First-principles data

Compound	Space group	System	Theory	Conduction-band effective mass [m_e]
MgZnGa2Al2O8	Imm2, #44	-1.5% (001) biaxial strain	PBEsol+U	0.31